First-principles data

Within r2SCAN meta-GGA, HfZrCo2 (No. 123) is found to have an energy above hull of 2 meV/atom, a cohesive energy of 5.74 eV/atom, a states at Fermi level of 0.47 per eV per atom, an unenhanced Sommerfeld coefficient of 4.40 mJ/(mol K²), a density of 9.92 g/cm³ and a formation energy with spin-orbit coupling of -0.368 eV/atom. Within r2SCAN meta-GGA, Ti2NiAs (P21/m) is found to have an energy above hull of 71 meV/atom, a cohesive energy of 4.97 eV/atom, a states at Fermi level of 0.67 per eV per atom, an unenhanced Sommerfeld coefficient of 6.36 mJ/(mol K²) and a density of 6.42 g/cm³. LaSc2Fe (P4/mmm) was studied in r2SCAN meta-GGA, where its energy above hull equals 141 meV/atom, its cohesive energy equals 4.08 eV/atom, its states at Fermi level equals 1.29 per eV per atom, its unenhanced Sommerfeld coefficient equals 12.12 mJ/(mol K²) and its density equals 5.00 g/cm³. MnCo4Zn2 (No. 65) was studied in r2SCAN meta-GGA, where its energy above hull equals 86 meV/atom, its cohesive energy equals 3.59 eV/atom, its states at Fermi level equals 0.69 per eV per atom, its unenhanced Sommerfeld coefficient equals 11.34 mJ/(mol K²) and its density equals 8.02 g/cm³. Within r2SCAN meta-GGA, Ca5Mg2Al (No. 55) is found to have an energy above hull of 55 meV/atom, a cohesive energy of 2.26 eV/atom, a states at Fermi level of 0.74 per eV per atom, an unenhanced Sommerfeld coefficient of 14.08 mJ/(mol K²) and a density of 1.75 g/cm³. Within r2SCAN meta-GGA, MnPd4Cu2Te (R-3m) is found to have an energy above hull of 83 meV/atom, a cohesive energy of 3.96 eV/atom, a states at Fermi level of 0.35 per eV per atom, an unenhanced Sommerfeld coefficient of 6.56 mJ/(mol K²), a density of 10 g/cm³ and a formation energy with spin-orbit coupling of -0.238 eV/atom. InTiS2 (P3m1) was studied in r2SCAN+rVV10, where its energy above hull equals 35 meV/atom, its cohesive energy equals 4.61 eV/atom, its states at Fermi level equals 0.52 per eV per atom, its unenhanced Sommerfeld coefficient equals 4.88 mJ/(mol K²) and its density equals 4.53 g/cm³. Ag3FeO4 (No. 121) was studied in r2SCAN+U, where its energy above hull equals 211 meV/atom, its states at Fermi level equals 0.49 per eV per atom, its unenhanced Sommerfeld coefficient equals 9.20 mJ/(mol K²) and its density equals 6.27 g/cm³. Ag3Ga7 (C2/m) was studied in r2SCAN meta-GGA, where its energy above hull equals 97 meV/atom, its cohesive energy equals 2.76 eV/atom, its states at Fermi level equals 0.31 per eV per atom, its unenhanced Sommerfeld coefficient equals 7.4 mJ/(mol K²) and its density equals 7.69 g/cm³. LaCu3Ni4O12 (No. 204) was studied in r2SCAN+U, where its energy above hull equals 0.0 meV/atom, its states at Fermi level equals 0.17 per eV per atom, its unenhanced Sommerfeld coefficient equals 8.0 mJ/(mol K²) and its density equals 6.58 g/cm³. Pd2PtSe6 (No. 12) was studied in r2SCAN+rVV10, where its energy above hull equals 30 meV/atom, its cohesive energy equals 3.80 eV/atom, its states at Fermi level equals 0.11 per eV per atom, its unenhanced Sommerfeld coefficient equals 2.43 mJ/(mol K²), its density equals 7.29 g/cm³ and its formation energy with spin-orbit coupling equals -0.329 eV/atom. Ba2SrSbO6 (No. 148) was studied in r2SCAN meta-GGA, where its energy above hull equals 46 meV/atom, its cohesive energy equals 5.02 eV/atom, its states at Fermi level equals 0.58 per eV per atom, its unenhanced Sommerfeld coefficient equals 13.8 mJ/(mol K²), its density equals 5.89 g/cm³ and its formation energy with spin-orbit coupling equals -2.465 eV/atom.